Rb2CaSn2Se4 (C2/m); PET-OMat-S (machine-learned potential); volume: 33 Å³/atom